{"compound": "1T-VTe2", "system": "(0001) in-plane biaxial strain of +3%", "method": "rev-vdW-DF2", "remark": "doubtful", "E_MCA (positive: easy axis, negative: easy plane) [meV/atom]": -0.359}